DFT results

monoclinic ordered In0.5Al0.5I2 [No. 11] by r²SCAN+rVV10 -> gap slope with pressure -245 meV/GPa, calculated gap slope with log volume 2.67 eV, calculated least direct gap slope with log volume 2.67 eV, hydrostatic bulk modulus 10.9 GPa